Calculated properties

CaCu5-type YCo5, Cu-for-Co substitution (Cu_Co) (6-fold site), dopant: Cu, 6.67%; PBEsol; average DOS within approximately ±0.4 eV of the Fermi level 1.353 states/eV per atom; near-EF spin polarization -64.06 %; total magnetic moment per cell 18.71 μ_B; maximum site-projected spin moment 1.474 μ_B
Gd2O2Te (space group I4/mmm, tetragonal), calculated at 300 K; r2SCAN; upper cut-off frequency enclosing 50% of the integrated spectral thermal conductivity κ(ω) for 100 nm grains 99 cm^-1; upper cut-off frequency enclosing 90% of the integrated spectral thermal conductivity κ(ω) for 100 nm grains 405 cm^-1
Ag2BeGeSe4 (space group I-4, tetragonal); HSE06 + SOC; intrinsic σ/τ along the a axis at 900 K 0.00020 ×10¹⁸ per Ω m s; c-axis electrical conductivity per relaxation time σ/τ of the undoped material at 900 K 0.00019 ×10¹⁸ per Ω m s
KHI2 (space group R-3m, rhombohedral); HSE06+BSE; binding energy of the first direct exciton 1.215 eV; E_opt (first bright exciton) 3.676 eV; refractive index at λ = 589 nm from the Bethe–Salpeter equation 1.999
(11-20)-oriented intermetallic CsSnBi surface (space group P63mc, hexagonal), 9.2 Å thick film; optB86b-vdW; VBM depth below vacuum 3.43 eV
iridium fluoride IrF3 (space group R-3c, rhombohedral), S-for-F substitution (S_F), at the allowed chemical potentials that minimize its formation energy; r2SCAN with HSE06 band edges; defect formation energy at mid-gap 1.11 eV
monoclinic CaGe2O5, antisite Ca on the Ge sublattice (Ca_Ge), Wyckoff site 4a, x = 0, y = 0, z = 0; DD-RSH-CAM; transition level (+2/−1) above Ev 1.98 eV; transition level (+2/−1) below Ec 4.38 eV; double acceptor level (−1/−2) above Ev 3.03 eV; double acceptor level (−1/−2) below Ec 3.34 eV
yttrium palladium selenide Y6PdSe5 (space group C2/m, monoclinic); r2SCAN; elastic tensor component C46 16.8 GPa
Td-WTe2, dilute Fe solute; r2SCAN+rVV10 (remark: it replaces W); enthalpy of dissolution per solute atom at saturation 0.61 eV; volume change -0.2 Å³ per solute atom; magnetic moment of the solute atom 2.2 μ_B
intermetallic Ca2ScNi9 (space group R-3m, rhombohedral); r2SCAN; magnitude of e²qQ/h at the Sc site 19.6 MHz; highest ν_NQR(Sc) 4.19 MHz
potassium telluride K2Te3 (space group Pnma, orthorhombic), H in an interstitial position (H_i), at the allowed chemical potentials that minimize its formation energy; r2SCAN+rVV10 with HSE06 band edges; defect formation energy at mid-gap 1.71 eV
half-Heusler ErAuSn (space group F-43m, cubic), electrons; r2SCAN + SOC (remark: The undoped crystal's own electrons and holes change the coefficient by 10 μV/K or more up to 10²⁰ per cm³ at 300 K, up to 10²⁰ at 600 K and up to 10²⁰ at 900 K, and the second set's often at heavier doping and lower temperature too. Those values hang on the overlap, and on giving electrons and holes the same relaxation time. r2SCAN can close a real gap. In the DFT code and without spin-orbit coupling, HSE06 gives these bands a gap of 0.20 eV); thermopower at 300 K for a doping level of 1e+18 cm⁻³ -38 μV/K; thermopower at 300 K for a doping level of 1e+19 cm⁻³ -49 μV/K; thermopower at 300 K for a doping level of 1e+20 cm⁻³ -96 μV/K; thermopower at 300 K for a doping level of 1e+21 cm⁻³ -34 μV/K
barium magnesium indium germanide Ba2Mg3InGe4 (space group P-4m2, tetragonal); r2SCAN; Fermi-level density of states 0.15 per eV per atom
Ca3Al3NbSi2O14 (space group P321, trigonal), F-for-O substitution (F_O), Wyckoff 2d, x = 1/3, y = 2/3, z = 0.78; DD-RSH-CAM (remark: further charges may be stable); donor level (+1/0) above Ev 5.90 eV; donor level (+1/0) below Ec 1.78 eV
lanthanum magnesium arsenide LaMg3As3 (space group P63/mmc, hexagonal); r2SCAN+rVV10; effective mass of conduction electrons within the a–b plane 0.39 m_0; electron effective mass along the c axis 1.1 m_0
intermetallic Y4Ni2Pd (space group I-42d, tetragonal); r2SCAN; principal EFG component Vzz at the Pd site -10.3 ×10²¹ V/m²; (Vxx − Vyy)/Vzz at the Pd site 0.00; magnitude of e²qQ/h at the Pd site 164 MHz; highest ν_NQR(Pd) 49.1 MHz